Simulation summary

According to r²SCAN+U, MgW4O12 [P1, triclinic] has a formation energy of -2.22 eV/atom.
At the r²SCAN+rVV10 level, K2PaNpS4 [P2/m, monoclinic] shows a formation energy of -1.84 eV/atom.
At the r²SCAN0 level, CsAlO2 [P2/m] shows a formation energy of -2.73 eV/atom.
At the r²SCAN level, NaPd3Si2 [Imm2] shows a formation energy of -0.63 eV/atom.
At the GGA-PBEsol level, La2PdCuSi4 [Amm2, orthorhombic] shows a formation energy of -0.81 eV/atom.
According to RPA, yttrium chloride [C2/m, monoclinic] (based on the r²SCAN-rVV10 crystal structure) has a formation energy of -2.59 eV/atom. Measurements on it find a formation enthalpy of -1000 kJ/mol (single crystal, 298 K).
According to WC, PtAg3Au3In5 [P3m1, trigonal] (remark: doubtful: it includes the strain energy of another functional's geometry) has a formation energy of -0.01 eV/atom.
At the GGA-PBEsol level, Mg2Cu6C [Fm-3m, cubic] shows a formation energy of 0.16 eV/atom.
At the GGA-PBEsol level, WNbGe2Si2 [Cm] shows a formation energy of -0.35 eV/atom.
According to r²SCAN, Zr6Fe2Zn [Immm, orthorhombic] has a formation energy of -0.02 eV/atom.
According to r²SCAN, Al2SnO5 [P2/m, monoclinic] has a formation energy of -2.68 eV/atom.
According to r²SCAN, TiV2 [P63/mmc, hexagonal] has a formation energy of 0.08 eV/atom.
At the r²SCAN+rVV10 level, C3H7NO2 [Pna21] shows a formation energy of -0.53 eV/atom.
According to GGA-PBEsol, BaAgZn2 [R-3m, rhombohedral] has a formation energy of -0.18 eV/atom.
At the PET-OMAD-S (machine-learned potential) level, GeSi4C4Sn [I-4] shows a formation energy of 0.15 eV/atom.
According to r²SCAN+U+rVV10, Ag2VCl5 [Imm2, orthorhombic] has a formation energy of -0.96 eV/atom.
At the PET-OMat-S (machine-learned potential) level, V4GePN2 [P-6m2, hexagonal] shows a formation energy of -0.85 eV/atom.
At the LDA level, CdAlBiS [R3m, rhombohedral] shows a formation energy of -0.34 eV/atom.
According to r²SCAN, Zr2VMo3 [R-3m, rhombohedral] has a formation energy of -0.13 eV/atom.
At the r²SCAN+U level, FeSc3O6 [C2, monoclinic] shows a formation energy of -3.36 eV/atom.
At the vdW-DF-cx level, LuCoC2 [Amm2, orthorhombic] shows a formation energy of -0.42 eV/atom.
According to LDA, InGa2As2Sb [Cm, monoclinic] has a formation energy of -0.18 eV/atom.
At the r²SCAN level, CsSbO2 [C2/c, monoclinic] shows a formation energy of -1.64 eV/atom.
At the r²SCAN+U level, cupric oxide [I4/m, tetragonal] shows a formation energy of -0.74 eV/atom. In the lab, CuO (tenorite, C2/c) shows a formation enthalpy of -157.3 kJ/mol (298 K).
According to r²SCAN+U, Li4Fe3AlO8 [R-3m, rhombohedral] has a formation energy of -2.19 eV/atom.
At the r²SCAN level, La2SiO4 [P1, triclinic] shows a formation energy of -3.31 eV/atom.
At the GGA-PBEsol level, HoAu3Al7 [R-3c] shows a formation energy of -0.55 eV/atom.
According to r²SCAN, Ag2BeSnS4 [I-42m, tetragonal] has a formation energy of -0.51 eV/atom.
At the r²SCAN+rVV10 level, K2Cd3Ge2S8 [C2, monoclinic] shows a formation energy of -0.84 eV/atom.
According to r²SCAN, Mg5Pt6Ga [Immm, orthorhombic] has a formation energy of -0.89 eV/atom.
According to GGA-PBEsol, BaMgO2 [P4/mmm] has a formation energy of -2.09 eV/atom.
According to SG4, magnesium germanium phosphide [I-42d, tetragonal] has a formation energy of -0.25 eV/atom.